Computed values

niobium silicide Nb2Si in #164 by DFT (PBE) → density of states within about 0.2 eV of the Fermi level 0.534 states/eV per atom, mean Fermi velocity 5.459 10⁵ m/s